Simulation summary

compound, space group, method, maximum local magnetic moment [Bohr magnetons], net magnetization [T], absolute DOS spin polarization at EF [%], energy gain of the FM state over the most stable alternative spin configuration [meV per magnetic atom]
AlPtTi, P6_3/mmc, r2SCAN meta-GGA, 0.40, 0.00, 0.0, -5